First-principles data

Compound  Symmetry  Method  Occupation n_3p per S atom  Band center ε_3p − E_VBM of occupied S states [eV]  Occupation n_2p per O atom  Band center ε_2p − E_VBM of occupied O states [eV]
BaSn(SO4)2  P-3, No. 147  r2SCAN  1.2  -6.74  4.9  -3.55